At the r2SCAN with HSE06 band edges level, an indium vacancy (V<sub>In</sub>) in CuAu-ordered CuInS<sub>2</sub> (at the chemical potential limit most favorable to the defect) (remark: further charges may be stable) shows a formation energy at the VBM for charge state 0 of 2.71 eV and a formation energy at the VBM for charge state -3 of 4.30 eV. At the r2SCAN with HSE06 band edges level, Cl on O's site in Nb2P4O15 (P21) (site 2a at 0.16 0.21 0.32, in the growth that favours it most) (remark: further charges may be stable) shows a formation energy at the VBM for charge state +1 of -3.20 eV. At the r2SCAN with HSE06 band edges level, K on Ba's site in Ba2InNbO6 (Fm-3m) (in the growth that favours it most) shows a formation energy at the VBM for charge state +1 of 1.20 eV, a formation energy at the VBM for charge state 0 of 1.49 eV and a formation energy at the VBM for charge state -1 of 2.10 eV. At the r2SCAN with HSE06 band edges level, a lanthanum vacancy (V<sub>La</sub>) in La<sub>3</sub>AgSiS<sub>7</sub> (P6<sub>3</sub>) (at the chemical potential limit most favorable to the defect) (remark: further charges may be stable) shows a formation energy at the VBM for charge state +3 of 1.15 eV, a formation energy at the VBM for charge state +1 of 1.71 eV, a formation energy at the VBM for charge state -1 of 3.58 eV, a formation energy at the VBM for charge state -2 of 4.50 eV and a formation energy at the VBM for charge state -3 of 5.79 eV. At the r2SCAN with HSE06 band edges level, magnesium substituting for indium (Mg<sub>In</sub>) in strontium lanthanum indium oxide SrLaInO<sub>4</sub> (Pca2<sub>1</sub>) (at the chemical potential limit most favorable to the defect) (remark: further charges may be stable) shows a formation energy at the VBM for charge state +1 of 1.24 eV and a formation energy at the VBM for charge state -1 of 2.00 eV. According to r2SCAN with HSE06 band edges, V vacancy in ZnV2O6 (Pbcn) (in the growth that favours it most) has a formation energy at the VBM for charge state +1 of 5.01 eV, a formation energy at the VBM for charge state 0 of 5.71 eV, a formation energy at the VBM for charge state -1 of 7.76 eV, a formation energy at the VBM for charge state -2 of 10.07 eV, a formation energy at the VBM for charge state -4 of 14.93 eV and a formation energy at the VBM for charge state -5 of 18.19 eV. According to r2SCAN with HSE06 band edges, aluminum substituting for beryllium (Al<sub>Be</sub>) in cadmium beryllium oxide Cd<sub>2</sub>BeO<sub>3</sub> (Cmc2<sub>1</sub>) (at the chemical potential limit most favorable to the defect) (remark: further charges may be stable; Its formation energy is below zero at every Fermi level, so either the crystal takes up this defect in bulk, or a competing phase that would limit it isn't listed) has a formation energy at the VBM for charge state +1 of -2.53 eV and a formation energy at the VBM for charge state 0 of -0.41 eV. At the r2SCAN with HSE06 band edges level, a titanium-on-tin antisite (Ti<sub>Sn</sub>) in titanium tin oxide TiSnO<sub>4</sub> (Cm) (at (0.68, 0, 0.15) on Wyckoff site 2a, growth optimized to form this defect) (remark: further charges may be stable) shows a formation energy at the VBM for charge state 0 of 0.00 eV. At the r2SCAN with HSE06 band edges level, an interstitial hydrogen atom (H<sub>i</sub>) in mercury phosphide HgP<sub>2</sub> (Pna2<sub>1</sub>) (at the chemical potential limit most favorable to the defect) shows a formation energy at the VBM for charge state +1 of 0.40 eV, a formation energy at the VBM for charge state 0 of 2.23 eV and a formation energy at the VBM for charge state -1 of 2.91 eV. At the r2SCAN with HSE06 band edges level, K on Ba's site in BaBi2O6 (P-31m) (in equilibrium with the phases into which the crystal would decompose) shows a formation energy at the VBM for charge state +1 of 1.68 eV, a formation energy at the VBM for charge state 0 of 2.46 eV and a formation energy at the VBM for charge state -1 of 3.40 eV. At the r2SCAN with HSE06 band edges level, arsenic substituting for silicon (As<sub>Si</sub>) in Mg<sub>2</sub>SnSiP<sub>4</sub> (I-4) (at the chemical potential limit most favorable to the defect) shows a formation energy at the VBM for charge state +1 of 0.14 eV, a formation energy at the VBM for charge state 0 of 1.74 eV and a formation energy at the VBM for charge state -1 of 3.75 eV. According to r2SCAN+rVV10 with HSE06 band edges, N on S's site in MoS2 (P63/mmc) (in the growth that favours it most) (remark: The perfect crystal gains by a distortion that a defect or a carrier set off in another calculation, so it is probably unstable at 0 K, and these numbers are for the undistorted form) has a formation energy at the VBM for charge state 0 of 1.70 eV and a formation energy at the VBM for charge state -1 of 2.23 eV. At the r2SCAN with HSE06 band edges level, Zn on S's site in Sr2ZnS3 (Pnma) (site 4c at 0.01 0.25 0.4, in the growth that favours it most) shows a formation energy at the VBM for charge state -4 of 15.74 eV. At the r2SCAN with HSE06 band edges level, interstitial oxygen (O<sub>i</sub>) in Ti<sub>3</sub>O<sub>3</sub>N<sub>2</sub> (Cm) (in equilibrium with the competing phases the host would decompose into) shows a formation energy at the VBM for charge state +4 of -5.20 eV and a formation energy at the VBM for charge state -2 of 6.36 eV. At the r2SCAN with HSE06 band edges level, a potassium-on-copper antisite (K<sub>Cu</sub>) in potassium bismuth copper sulfide KBi<sub>2</sub>CuS<sub>4</sub> (Cmc2<sub>1</sub>) (at the chemical potential limit most favorable to the defect) shows a formation energy at the VBM for charge state +2 of 2.16 eV, a formation energy at the VBM for charge state +1 of 1.96 eV, a formation energy at the VBM for charge state 0 of 2.22 eV, a formation energy at the VBM for charge state -1 of 3.95 eV and a formation energy at the VBM for charge state -2 of 5.26 eV. At the r2SCAN with HSE06 band edges level, an indium vacancy (V<sub>In</sub>) in calcium indium phosphide Ca<sub>3</sub>InP<sub>3</sub> (Pnma) (at the chemical potential limit most favorable to the defect) (remark: further charges may be stable) shows a formation energy at the VBM for charge state +3 of 1.28 eV, a formation energy at the VBM for charge state +1 of 1.85 eV, a formation energy at the VBM for charge state 0 of 2.88 eV, a formation energy at the VBM for charge state -1 of 3.56 eV, a formation energy at the VBM for charge state -2 of 3.79 eV and a formation energy at the VBM for charge state -3 of 4.47 eV. According to r2SCAN with HSE06 band edges, substitutional Dy on the Cu site in ilmenite-type CuVO3 (R-3) (optimal growth conditions for forming the defect) (remark: further charges may be stable) has a formation energy at the VBM for charge state +2 of 0.24 eV, a formation energy at the VBM for charge state +1 of 1.61 eV and a formation energy at the VBM for charge state 0 of 3.04 eV. According to r2SCAN with HSE06 band edges, an aluminum vacancy (V<sub>Al</sub>) in silver gallium aluminum sulfide Ag<sub>2</sub>GaAlS<sub>4</sub> (I-4) (at the chemical potential limit most favorable to the defect) has a formation energy at the VBM for charge state -3 of 6.78 eV. According to r2SCAN with HSE06 band edges, nitrogen substituting for oxygen (N<sub>O</sub>) in yttrium bismuth oxide YBiO<sub>3</sub> (R3c) (at the chemical potential limit most favorable to the defect) (remark: further charges may be stable) has a formation energy at the VBM for charge state +3 of 0.25 eV, a formation energy at the VBM for charge state +2 of 1.45 eV, a formation energy at the VBM for charge state +1 of 2.43 eV, a formation energy at the VBM for charge state 0 of 3.70 eV and a formation energy at the VBM for charge state -1 of 5.00 eV. At the r2SCAN+rVV10 with HSE06 band edges level, interstitial thallium (Tl<sub>i</sub>) in thallium bismuth sulfide TlBiS<sub>2</sub> (R-3m) (at the chemical potential limit most favorable to the defect) shows a formation energy at the VBM for charge state +1 of 0.97 eV and a formation energy at the VBM for charge state 0 of 1.81 eV. At the r2SCAN with HSE06 band edges level, chlorine substituting for oxygen (Cl<sub>O</sub>) in scheelite-type KTcO<sub>4</sub> (at the chemical potential limit most favorable to the defect) shows a formation energy at the VBM for charge state +1 of -1.12 eV, a formation energy at the VBM for charge state 0 of 1.71 eV and a formation energy at the VBM for charge state -1 of 6.11 eV. According to r2SCAN+rVV10 with HSE06 band edges, F on Se's site in Sr2Ge2Se5 (P21/c) (site 4e at 0.32 0.51 0.29, in the growth that favours it most) (remark: further charges may be stable) has a formation energy at the VBM for charge state +1 of -0.26 eV and a formation energy at the VBM for charge state -1 of 2.89 eV. According to r2SCAN with HSE06 band edges, tellurium substituting for antimony (Te<sub>Sb</sub>) in BaSb<sub>2</sub>B<sub>2</sub>O<sub>7</sub> (R32) (at the chemical potential limit most favorable to the defect) has a formation energy at the VBM for charge state +1 of -0.33 eV and a formation energy at the VBM for charge state -1 of 5.43 eV. At the r2SCAN+rVV10 with HSE06 band edges level, fluorine substituting for selenium (F<sub>Se</sub>) in W<sub>2</sub>SeS<sub>3</sub> (Pm) (at the chemical potential limit most favorable to the defect) shows a formation energy at the VBM for charge state +1 of 1.01 eV, a formation energy at the VBM for charge state 0 of 1.80 eV and a formation energy at the VBM for charge state -1 of 3.03 eV. According to r2SCAN+rVV10 with HSE06 band edges, terbium substituting for zinc (Tb<sub>Zn</sub>) in Zn<sub>2</sub>TeSe (P-4m2) (at the chemical potential limit most favorable to the defect) (remark: further charges may be stable) has a formation energy at the VBM for charge state +1 of 0.54 eV, a formation energy at the VBM for charge state -1 of 4.42 eV and a formation energy at the VBM for charge state -2 of 7.16 eV. According to r2SCAN with HSE06 band edges, a cadmium vacancy (V<sub>Cd</sub>) in cadmium beryllium selenide CdBeSe<sub>2</sub> (Pna2<sub>1</sub>) (at the chemical potential limit most favorable to the defect) has a formation energy at the VBM for charge state +2 of 1.18 eV, a formation energy at the VBM for charge state -1 of 2.53 eV and a formation energy at the VBM for charge state -2 of 3.67 eV. According to r2SCAN with HSE06 band edges, magnesium substituting for copper (Mg<sub>Cu</sub>) in Cu<sub>2</sub>CdSnSe<sub>3</sub>S (Cm) (at the chemical potential limit most favorable to the defect) has a formation energy at the VBM for charge state +1 of 0.03 eV and a formation energy at the VBM for charge state 0 of 0.76 eV. According to r2SCAN+rVV10 with HSE06 band edges, Eu on Ge's site in Ge2SeS (P21/m) (site 2e at 0.11 0.25 0.37, in the growth that favours it most) has a formation energy at the VBM for charge state 0 of 0.51 eV. According to r2SCAN with HSE06 band edges, interstitial tellurium (Te<sub>i</sub>) in Sc<sub>2</sub>TeO<sub>6</sub> (P4<sub>2</sub>/mnm) (at the chemical potential limit most favorable to the defect) (remark: further charges may be stable) has a formation energy at the VBM for charge state +4 of -2.47 eV, a formation energy at the VBM for charge state +3 of -0.06 eV and a formation energy at the VBM for charge state +2 of 1.60 eV. At the r2SCAN with HSE06 band edges level, Be on Si's site in chalcopyrite BeSiAs2 (I-42d) (in the growth that favours it most) (remark: further charges may be stable) shows a formation energy at the VBM for charge state 0 of 1.18 eV, a formation energy at the VBM for charge state -1 of 1.42 eV and a formation energy at the VBM for charge state -2 of 1.94 eV. According to r2SCAN with HSE06 band edges, aluminum substituting for carbon (Al<sub>C</sub>) in SiC (P3m1) (1c (2/3, 1/3, 0.95), at the chemical potentials most favorable to the defect) has a formation energy at the VBM for charge state +3 of 4.41 eV, a formation energy at the VBM for charge state +1 of 5.87 eV, a formation energy at the VBM for charge state 0 of 7.32 eV and a formation energy at the VBM for charge state -1 of 9.31 eV. At the r2SCAN with HSE06 band edges level, a fluorine vacancy (V<sub>F</sub>) in gallium aluminum fluoride GaAlF<sub>6</sub> (R-3) (at the chemical potential limit most favorable to the defect) shows a formation energy at the VBM for charge state +1 of -4.13 eV, a formation energy at the VBM for charge state 0 of 2.38 eV and a formation energy at the VBM for charge state -1 of 8.90 eV.